First-principles data

cubic Pd7Cd (Fm-3m) by DFT (PBEsol) -> unit-cell volume 479.0 Å³, number of formula units Z 4, volume per atom 14.97 Å³
rhombohedral KIrSe2 (R-3m) by r2SCAN meta-GGA -> volume of the conventional unit cell (hexagonal axes, Z = 3) 275.2 Å³, volume per atom 22.93 Å³
beta-quartz GeO2 (P6222) by DFT (PBE) -> unit cell volume 152.0 Å³, number of atoms in the cell 9
D019 Ti3In (P63/mmc) by r2SCAN meta-GGA -> conventional cell volume 143.8 Å³, number of atoms in the cell 8